CaMg2WO6 [R3] | DFT-r2SCAN | maximum longitudinal piezoelectric stress coefficient: 0.77 C/m² | maximum d$_{33}$ over all directions: 5.2 pC/N | maximum piezoelectric strain constant in shear: 10.4 pC/N | absolute value of the hydrostatic piezoelectric charge coefficient: 0.6 pC/N | largest longitudinal piezoelectric voltage constant: 39.3 mV m/N | highest thickness coupling coefficient k_t²: 1.8 %
La2CoTi3O10 [I-4m2] | r2SCAN+U and HSE06 | maximum longitudinal piezoelectric stress coefficient: 0.02 C/m² | maximum d$_{33}$ over all directions: 0.1 pC/N | maximum piezoelectric strain constant in shear: 0.8 pC/N | absolute value of the hydrostatic piezoelectric charge coefficient: 0.0 pC/N | largest longitudinal piezoelectric voltage constant: 0.1 mV m/N | highest thickness coupling coefficient k_t²: 0.0 %
ZnBeS$_{2}$ [Pna2$_{1}$] | DFT-r2SCAN | maximum longitudinal piezoelectric stress coefficient: 0.06 C/m² | maximum d$_{33}$ over all directions: 0.5 pC/N | maximum piezoelectric strain constant in shear: 1.1 pC/N | absolute value of the hydrostatic piezoelectric charge coefficient: 0.5 pC/N | largest longitudinal piezoelectric voltage constant: 7.7 mV m/N | highest thickness coupling coefficient k_t²: 0.0 %
Mg2(PO4)Cl [Pna21] | DFT-r2SCAN | maximum longitudinal piezoelectric stress coefficient: 0.60 C/m² | maximum d$_{33}$ over all directions: 5.8 pC/N | maximum piezoelectric strain constant in shear: 12.3 pC/N | absolute value of the hydrostatic piezoelectric charge coefficient: 4.1 pC/N | largest longitudinal piezoelectric voltage constant: 77.6 mV m/N | highest thickness coupling coefficient k_t²: 3.7 %
La4As2O4S5 [P1] | DFT-r2SCAN | maximum longitudinal piezoelectric stress coefficient: 0.74 C/m²
Na$_{3}$BeAlSi$_{2}$O$_{8}$ [P2$_{1}$2$_{1}$2] | DFT-r2SCAN | maximum longitudinal piezoelectric stress coefficient: 0.02 C/m² | maximum d$_{33}$ over all directions: 0.2 pC/N | maximum piezoelectric strain constant in shear: 1.4 pC/N | absolute value of the hydrostatic piezoelectric charge coefficient: 0.0 pC/N | largest longitudinal piezoelectric voltage constant: 4.0 mV m/N | highest thickness coupling coefficient k_t²: 0.0 %
Nb$_{12}$MoO$_{33}$ [P1] | DFT-r2SCAN | maximum longitudinal piezoelectric stress coefficient: 0.09 C/m² | maximum d$_{33}$ over all directions: 0.7 pC/N | maximum piezoelectric strain constant in shear: 1.5 pC/N | absolute value of the hydrostatic piezoelectric charge coefficient: 0.1 pC/N | largest longitudinal piezoelectric voltage constant: 1.9 mV m/N | highest thickness coupling coefficient k_t²: 0.0 %